DFT results

Compound	Space group	Method	Result
RbTaCl6	R-3m	r2SCAN+rVV10	theoretical smallest valence-to-conduction band separation at the same k-point 2.99 eV; theoretical E_gap with SO coupling 2.64 eV
inverse spinel MgGa2O4	Imma	r²SCAN	theoretical smallest valence-to-conduction band separation at the same k-point 3.45 eV